With r2SCAN+rVV10, we obtain for Bi₄O₅Te (P1) a ρ_calc of 9.12 g/cc, a formation energy with respect to competing phases of 38 meV per atom and an E_coh per atom of 3.84 eV/atom.
Calculations on TiMnGd₂O₆ (P2₁/c) with DFT-PBE yield a ρ_calc of 7.04 g/cc, a formation energy with respect to competing phases of 46 meV per atom and an E_coh per atom of 6.48 eV/atom.
Calculations on FeLaNaH₆ (F4̄3m) with DFT-r2SCAN yield a ρ_calc of 4.16 g/cc, a formation energy with respect to competing phases of -98 meV per atom and an E_coh per atom of 3.13 eV/atom.
Calculations on Bi₃O₄Br (P4/mmm) with r2SCAN+rVV10 yield a ρ_calc of 8.97 g/cc, a formation energy with respect to competing phases of -6 meV per atom and an E_coh per atom of 3.92 eV/atom.
With r2SCAN+rVV10, we obtain for Pt₂LaBa₂ (P3̄m1) a ρ_calc of 7.24 g/cc, a formation energy with respect to competing phases of 37 meV per atom, an E_coh per atom of 5.04 eV/atom and an electronic density of states at the Fermi level N(E_F) of 0.70 per eV per atom.
With r2SCAN+rVV10, we obtain for MnGeTe₃ (Cc) a ρ_calc of 5.34 g/cc, a formation energy with respect to competing phases of 89 meV per atom and an E_coh per atom of 3.19 eV/atom.
With DFT-r2SCAN, we obtain for VTiN₂ (P6₃/mmc) a ρ_calc of 5.77 g/cc, an E_coh per atom of 6.26 eV/atom and an electronic density of states at the Fermi level N(E_F) of 0.652 per eV per atom.
With DFT-r2SCAN, we obtain for PbRb₂GeBr₆ (Pc) a ρ_calc of 4.35 g/cc, a formation energy with respect to competing phases of 6 meV per atom and an E_coh per atom of 2.94 eV/atom.